Simulation summary

At the r²SCAN level, Ca2ScGaSe5 (space group Cmc2_1) shows an elastic constant (C44) of 23.9 GPa, an elastic constant (C55) of 31.4 GPa and an elastic constant (C66) of 26.6 GPa.

According to r²SCAN, La2IrAgZn (space group P2_1/m) has an elastic constant (C44) of 12.4 GPa, an elastic constant (C55) of 23.4 GPa, an elastic constant (C66) of 23.0 GPa, an elastic constant (C15) of 4.4 GPa, an elastic constant (C25) of -1.5 GPa and an elastic constant (C35) of 1.1 GPa.

According to r²SCAN, lithium osmate (space group R-3c) has an elastic constant (C11) of 341 GPa, an elastic constant (C12) of 111 GPa, an elastic constant (C13) of 138 GPa, an elastic constant (C33) of 251 GPa, an elastic constant (C44) of 130 GPa and an elastic constant (C14) of -53.3 GPa.

At the r²SCAN level, ordered Zr0.5Ti0.5Sb (space group P2_1) shows an elastic constant (C11) of 207 GPa, an elastic constant (C12) of 59.2 GPa, an elastic constant (C13) of 59.2 GPa, an elastic constant (C22) of 209 GPa, an elastic constant (C23) of 58.8 GPa and an elastic constant (C33) of 208 GPa.

At the r²SCAN+rVV10 level, C14H19N3 (space group P2_1) shows an elastic constant (C44) of 2.4 GPa, an elastic constant (C55) of 3.2 GPa, an elastic constant (C66) of 4.2 GPa, an elastic constant (C15) of 0.4 GPa, an elastic constant (C25) of 1.0 GPa and an elastic constant (C35) of 1.1 GPa.

At the r²SCAN level, Hf4Ru7Ge6 (space group Im-3m) shows an elastic constant (C11) of 375 GPa, an elastic constant (C12) of 127 GPa and an elastic constant (C44) of 117 GPa.

According to r²SCAN, ScZrBi (space group P4/nmm) has an elastic constant (C11) of 99.8 GPa, an elastic constant (C12) of 68.1 GPa, an elastic constant (C13) of 62.5 GPa, an elastic constant (C33) of 156 GPa, an elastic constant (C44) of 30.2 GPa and an elastic constant (C66) of 66.8 GPa.

According to r²SCAN, Cu2AlSnSe4 (space group I-42m) has an elastic constant (C11) of 80.1 GPa, an elastic constant (C12) of 52.8 GPa, an elastic constant (C13) of 51.7 GPa, an elastic constant (C33) of 72.0 GPa and an elastic constant (C44) of 22.7 GPa.